ZrYN₂ [R3̄m]; DFT (r2SCAN); density: 6.58 g/cm³; energy above competing phases: -8 meV/atom; states at Fermi level: 0.23 per eV per atom
Co2Zn3Sb4 [P21]; r2SCAN+rVV10; density: 7.95 g/cm³; energy above competing phases: 119 meV/atom; cohesive energy: 2.91 eV/atom; states at Fermi level: 0.19 per eV per atom
non-crystalline Ag₇Sb₄₃Se₅₀ (at.%); r2SCAN+rVV10 (remark: a learned potential made the glass); density: 5.54 g/cm³
ZrTiGe [I4/mmm]; DFT (r2SCAN); density: 6.477 g/cm³; mean distance to the nearest neighbour: 2.737 Å; lattice constant a: 3.812 Å; lattice constant c: 14.94 Å; shortest distance from Ti to another atom: 2.696 Å
AgLi₅O₄ [C2/m]; DFT (r2SCAN); density: 3.39 g/cm³; cohesive energy: 3.82 eV/atom
WOI2 [Pm]; r2SCAN+rVV10; density: 5.80 g/cm³; energy above competing phases: 53 meV/atom; cohesive energy: 4.41 eV/atom; states at Fermi level: 0.10 per eV per atom
BaCu [P63/mmc]; r2SCAN+rVV10; density: 4.79 g/cm³; energy above competing phases: -14 meV/atom; cohesive energy: 3.20 eV/atom; states at Fermi level: 0.51 per eV per atom
In₃Sr₇N₂ [Cmmm]; DFT (r2SCAN); density: 4.55 g/cm³